First-principles data

Formula, Space group, Functional, Real dielectric function ε_1(633 nm), Imaginary part of the dielectric function at 633 nm
Cu2Pd6Zn, Fmmm, r²SCAN, -10, 16